## titanium vanadium oxide (TiVO₄) [I4₁md], start: r²SCAN+U
spin-polarised G0W0@r2SCAN+U results
E(lowest empty d) − E_CBM (G0W0, r2SCAN+U starting point): 0.00 eV